Calculated properties

Formula; Space group; Method; Interband ε2 (0.5 eV); Interband ε2 (0.75 eV); Interband ε2 (1 eV); Interband ε2 (1.25 eV); Interband ε2 (1.5 eV); Interband ε2 (2 eV)
monoclinic TaNb₆Mo₂; C2/m; r2SCAN meta-GGA; 96; 57; 38; 25; 22; 23